Simulation summary

Task: estimate the DFT-r2SCAN result for Eu1 Ni3 (R-3m).
Answer: conventional cell volume (hexagonal axes, Z = 3) 203.4 Å³

Task: estimate the DFT-r2SCAN result for Be1 Co2 Sc1 (Fm-3m).
Answer: conventional cell volume (Z = 4) 187.2 Å³

Task: estimate the DFT-PBE result for Sr2BiNbO6 (Pmm2).
Answer: conventional cell volume (10 atoms) 174.8 Å³

Q: What does DFT-r2SCAN give for NaTa2CN2 (P-3m1)?
A: The conventional cell volume is 69.84 Å³, the number of formula units Z is 1 and the volume per atom is 11.64 Å³.

Task: estimate the MACE-MPA-0 (machine-learned potential) result for O2 P2 Te1 (I4/mmm).
Answer: conventional cell volume 146.5 Å³ and number of atoms in the cell 10

Task: estimate the SCAN result for ordered ZnS0.5Te0.5 (P3m1).
Answer: conventional cell volume 94.97 Å³ and number of atoms in the cell 4

Task: estimate the DFT-r2SCAN result for calcium monofluorophosphate (P21/m).
Answer: conventional cell volume 157.4 Å³ and number of atoms in the cell 12

Q: What does optB88-vdW give for KNbO3 (Amm2)?
A: The conventional cell volume (Z = 2) is 131.2 Å³ and the volume per atom is 13.12 Å³.

Task: estimate the PBE0-1/3 result for aluminum arsenate (F-43m).
Answer: conventional cell volume (Z = 4) 472.2 Å³ and volume per atom 19.67 Å³

Task: estimate the r²SCAN+rVV10 result for Bi3 Nb1 O5 (P-1).
Answer: conventional cell volume (72 atoms) 1262 Å³

Task: estimate the MACE-MPA-0 (machine-learned potential) result for Au1 Cl2 H1 Na4 (P2/m).
Answer: conventional cell volume 181.1 Å³ and number of formula units Z 1

Q: What does r²SCAN+rVV10 give for C3 Ge2 Si4 Ta1 (Cm)?
A: The conventional cell volume is 283.3 Å³ and the number of formula units Z is 2.

Q: What does DFT-r2SCAN give for Cu1 S5 Y6 (C2/m)?
A: The conventional cell volume is 517.0 Å³, the number of formula units Z is 2 and the volume per atom is 21.54 Å³.

Q: What does DFT-PBEsol give for Mn4 Ta1 Ti3 (Fmmm)?
A: The conventional cell volume is 832.9 Å³ and the number of atoms in the cell is 64.

Task: estimate the PBE+D3(BJ) result for Hf1 O8 Si2 Zr1 (Amm2).
Answer: conventional cell volume 266.5 Å³ and number of atoms in the cell 24

Task: estimate the DFT-r2SCAN result for Be1 Mg2 O11 Ta6 (P3m1).
Answer: conventional cell volume (20 atoms) 226.0 Å³

Task: estimate the DFT-r2SCAN result for Nb2 Si1 (P-3m1).
Answer: conventional cell volume 53.15 Å³, number of formula units Z 1 and volume per atom 17.72 Å³

Task: estimate the PET-MAD-S 1.6+D3(BJ) (machine-learned potential) result for At2 Cl1 La1 (R3m).
Answer: conventional cell volume (hexagonal axes) 472.4 Å³ and number of atoms in the cell 12

Task: estimate the DFT-r2SCAN result for Hg1 Pb2 Te3 (Immm).
Answer: conventional cell volume (12 atoms) 392.3 Å³

Task: estimate the DFT-r2SCAN result for In2 Sc1 Sn1 (P4/mmm).
Answer: conventional cell volume 93.00 Å³ and number of atoms in the cell 4

Task: estimate the DFT-PBEsol result for Li1 Pt1 Sr2 (R3m).
Answer: conventional cell volume (hexagonal axes) 377.3 Å³ and number of formula units Z 3

Task: estimate the DFT (LDA) result for I3 Li2 Tl1 (P-4m2).
Answer: conventional cell volume (Z = 1) 191.0 Å³

Q: What does DFT-HSE06 give for Ga2 S2 Te1 (I41md)?
A: The conventional cell volume is 524.1 Å³ and the number of formula units Z is 4.

Q: What does MACE-MPA-0 (machine-learned potential) give for Al1 La1 O1 Se2 (C2/m)?
A: The conventional cell volume is 385.6 Å³, the number of atoms in the cell is 20 and the volume per atom is 19.28 Å³.

Q: What does DFT-PBEsol give for As3 Ge1 (Im-3m)?
A: The conventional cell volume (Z = 2) is 155.0 Å³.

Q: What does PET-OMAD-S (machine-learned potential) give for Se1 Sn1 Te3 W1 (C2/m) (remark: doubtful: it relaxed to a cell whose proportions differ from the given one's by over 8%)?
A: The conventional cell volume (Z = 4) is 736.7 Å³.

Task: estimate the DFT-r2SCAN result for As3 Bi1 Fe4 V4 (P-43m).
Answer: conventional cell volume 173.1 Å³ and number of atoms in the cell 12

Q: What does DFT-PBEsol give for Cd2SSe (P3m1)?
A: The conventional cell volume is 105.9 Å³, the number of atoms in the cell is 4 and the volume per atom is 26.48 Å³.

Q: What does r²SCAN+rVV10 give for MgMnTa2Se6 (P21/m)?
A: The conventional cell volume (Z = 4) is 855.6 Å³.

Q: What does DFT-PBEsol give for N3 W1 Zr2 (C2/m)?
A: The conventional cell volume is 133.1 Å³ and the number of formula units Z is 2.

Task: estimate the DFT-r2SCAN result for Be1 K2 Sb2 Sn1 (R3m).
Answer: conventional cell volume (hexagonal axes) 578.7 Å³, number of atoms in the cell 18 and volume per atom 32.15 Å³

Q: What does DFT-r2SCAN give for Au1 K1 Se2 (Pmmm)?
A: The conventional cell volume is 120.2 Å³, the number of formula units Z is 1 and the volume per atom is 30.06 Å³.